YRhCuSi2 (I-4m2), constrained to the YAuCuSi2 lattice by GGA-PBEsol → c-axis resistivity scaling figure of merit (ρ_0λ) 7.909 10⁻¹⁶ Ω m²
Y2Hf2GeSi (P4mm) by GGA-PBEsol → c-axis resistivity scaling figure of merit (ρ_0λ) 57.14 10⁻¹⁶ Ω m², ν (Hill average) 0.279, v_L (polycrystal) 4.436 km/s, polycrystalline shear wave velocity 2.456 km/s, θ_D from elastic constants 291.0 K
Ag2In (R3m) by r²SCAN → c-axis resistivity scaling figure of merit (ρ_0λ) 10.26 10⁻¹⁶ Ω m²
BaNi3Cu2 (P6/mmm) by r²SCAN (remark: doubtful: two programs disagree under PBEsol) → c-axis resistivity scaling figure of merit (ρ_0λ) 22.45 10⁻¹⁶ Ω m²
Pt2Zn2Ge (P-3m1) by r²SCAN → c-axis resistivity scaling figure of merit (ρ_0λ) 15.43 10⁻¹⁶ Ω m²
LaZn2P2 (I4/mmm), on the lattice of LaCu2P2 by r²SCAN → c-axis resistivity scaling figure of merit (ρ_0λ) 12.03 10⁻¹⁶ Ω m²
hcp rhodium, at a pressure of 8 GPa by r²SCAN → c-axis resistivity scaling figure of merit (ρ_0λ) 2.643 10⁻¹⁶ Ω m²